Si–N–O glass (36.4 at.% Si, 18.2 at.% N and 45.5 at.% O), O-site Cl (Cl_O), mean value for the sites sampled by r2SCAN (remark: the same calculation in HSE06 failed its lab check in oxides; a learned potential made the glass) → (+/0) donor level above the valence band 2.24 eV, (0/-) acceptor level above the valence band 1.97 eV, (+/-) transition level above the valence band 2.11 eV
Y2Si2O7 [P21/m], As on Si's site, site 2e at 0.71 0.25 0.13 by HSE06 → (+/-) transition level above the valence band 3.53 eV, (+/-) transition level below the conduction band 3.54 eV
Al2Cu2STe3 [C2], Al-site Si (Si_Al) by r2SCAN+rVV10 with HSE06 band edges → (+/0) donor level above the valence band 1.38 eV, (+/0) donor level below the conduction band 0.68 eV, (0/-) acceptor level above the valence band 1.49 eV, (0/-) acceptor level below the conduction band 0.57 eV
CaO5Si2 [P-1], native Si interstitial (Si_i) by r2SCAN with HSE06 band edges → (4+/3+) transition level above the valence band 2.95 eV, (4+/3+) transition level below the conduction band 3.99 eV, (3+/2+) triple donor level above the valence band 3.23 eV, (3+/2+) triple donor level below the conduction band 3.71 eV, (2+/+) double donor level above the valence band 4.01 eV, (2+/+) double donor level below the conduction band 2.92 eV